Q: What does HSEsol give for chalcopyrite zinc tin diarsenide (space group I4̄2d, No. 122)?
A: The cell volume V (16 atoms) is 394.1 Å³.

Task: estimate the PBEsol result for W₃CrC₂N₂ (space group P6̄m2, No. 187).
Answer: volume of the conventional unit cell (8 atoms) 77.38 Å³

Task: estimate the r2SCAN+D3(BJ)-ATM result for LiKO (space group Cmce, No. 64).
Answer: unit cell volume 340.1 Å³ and number of formula units Z 8

Task: estimate the r2SCAN result for Sc2ZrCu3Al3 (space group Amm2).
Answer: unit cell volume 297.5 Å³ and number of atoms in the cell 18

Task: estimate the BEEF-vdW result for PbIn₃ (space group Pm3̄m, No. 221).
Answer: volume of the conventional unit cell 120.3 Å³ and number of atoms in the cell 4

Q: What does LDA give for SrGa2As2 (space group R-3m)?
A: The unit cell volume (hexagonal axes, 15 atoms) is 353.6 Å³.

Q: What does r2SCAN+D3(BJ) give for UNTe (space group P4/nmm, No. 129)?
A: The unit-cell volume (Z = 2) is 122.0 Å³.

Q: What does r2SCAN give for CuCsF₄ (space group I4/mcm, No. 140)?
A: The volume of the unit cell (Z = 4) is 471.6 Å³.

Q: What does PET-OMAD-S (machine-learned potential) give for TaNbP2 (space group Imm2)?
A: The volume of the conventional unit cell is 124.1 Å³, the number of atoms in the cell is 8 and the volume per atom is 15.51 Å³.

Q: What does r2SCAN give for Cs3AgPd2F9 (space group P-3m1)?
A: The unit cell volume (Z = 1) is 254.2 Å³ and the volume per atom is 16.95 Å³.

Q: What does r2SCAN+U give for BeCr12GeO21 (space group P-1)?
A: The unit cell volume (Z = 2) is 674.8 Å³.

Q: What does PBE give for potassium hexafluorostannate(IV) (K₂SnF₆) (space group Fm3̄m, No. 225)?
A: The cell volume V is 663.1 Å³ and the number of formula units Z is 4.

Task: estimate the SevenNet-l3i5 (machine-learned potential) result for MgCdTe₂ (space group P4/mmm, No. 123).
Answer: unit-cell volume (4 atoms) 111.6 Å³ and volume per atom 27.90 Å³

Q: What does PBE give for Zr₃O (space group R3̄c, No. 167)?
A: The unit cell volume (hexagonal axes) is 433.4 Å³ and the number of formula units Z is 6.

Q: What does r2SCAN give for TaWMoN3 (space group Amm2)?
A: The unit cell volume (12 atoms) is 124.9 Å³.

Q: What does PBEsol give for AlGaB₂P₄ (space group Amm2, No. 38)?
A: The cell volume V is 249.4 Å³ and the number of formula units Z is 2.

Q: What does r2SCAN give for CaMnO3 (space group Pnma)?
A: The conventional cell volume is 204.8 Å³, the number of formula units Z is 4 and the volume per atom is 10.24 Å³.

Task: estimate the r2SCAN result for cubic zirconium mononitride.
Answer: unit cell volume 96.43 Å³ and number of formula units Z 4

Task: estimate the SevenNet-l3i5 (machine-learned potential) result for CuKFCl₂ (space group I4/mcm, No. 140).
Answer: unit cell volume 420.0 Å³ and number of formula units Z 4

Q: What does PBEsol give for alpha-tricadmium diphosphide?
A: The unit cell volume (40 atoms) is 925.2 Å³.

Task: estimate the PBEsol result for AuPd (space group Pmma, No. 51).
Answer: unit cell volume (Z = 2) 63.02 Å³

Q: What does PET-OMAD-S (machine-learned potential) give for Al₂GaBN₄ (space group Pm, No. 6)?
A: The volume of the unit cell (8 atoms) is 75.54 Å³ and the volume per atom is 9.442 Å³.

Q: What does PET-OMAD-S (machine-learned potential) give for Sr₅Ba₃ (space group I4/mmm, No. 139)?
A: The unit cell volume is 876.9 Å³ and the number of formula units Z is 2.

Task: estimate the LDA result for NiPt₂Ir₃ (space group C2/m, No. 12).
Answer: cell volume V 163.4 Å³ and number of formula units Z 2

Q: What does r2SCAN give for ZnHgCd₂S₄ (space group R3m, No. 160)?
A: The cell volume (hexagonal axes) is 578.8 Å³ and the number of formula units Z is 3.

Task: estimate the r2SCAN result for Cu₄EuP₃ (space group P4/mmm, No. 123).
Answer: cell volume V 119.5 Å³, number of atoms in the cell 8 and volume per atom 14.94 Å³

Task: estimate the HSE06 result for calcium difluoride (CaF₂) (space group Fm3̄m, No. 225).
Answer: volume of the unit cell (Z = 4) 163.5 Å³

Q: What does PET-MAD-S 1.6 (machine-learned potential) give for Ga₃CuAgNi₃ (space group Pmm2, No. 25)?
A: The cell volume V (Z = 1) is 103.7 Å³.

Q: What does PBEsol give for Zn₂HgS₂Te (space group P3m1, No. 156)?
A: The cell volume V is 287.4 Å³ and the number of atoms in the cell is 12.

Task: estimate the r2SCAN result for rosenhahnite (Ca₃Si₃O₁₀H₂).
Answer: unit-cell volume (36 atoms) 419.0 Å³ and volume per atom 11.64 Å³

Task: estimate the r2SCAN result for ReW₂Hf (space group Fm3̄m, No. 225).
Answer: unit-cell volume 261.4 Å³ and number of formula units Z 4

Q: What does r2SCAN+rVV10 give for Hg₃Li₅ (space group P4/mmm, No. 123)?
A: The unit-cell volume is 138.2 Å³, the number of atoms in the cell is 8 and the volume per atom is 17.27 Å³.